Crystal	Symmetry	System	Method	Frequency below which heat is carried (50%) [cm-1]	Frequency below which heat is carried (90%) [cm-1]
Pt1 S1 Sn1	No. 29	at a temperature of 300 K	r2SCAN	57	98